First-principles data

| Compound | Space group | Method | Result |
|---|---|---|---|
| thortveitite-type zinc pyrovanadate | - | DFT-PBE | cell volume 287.2 Å³; number of atoms in the cell 22; volume per atom 13.05 Å³ |
| RhCu5 | R32, no. 155 | MACE-MPA-0 (machine-learned potential) | volume of the conventional unit cell (hexagonal axes) 224.3 Å³; number of atoms in the cell 18 |